[vdW-DF3-opt2] AlScY₂N₄ (Pmmm, orthorhombic): lowest Γ-point phonon frequency excluding acoustic modes (imaginary reported as negative) = -289.1 1/cm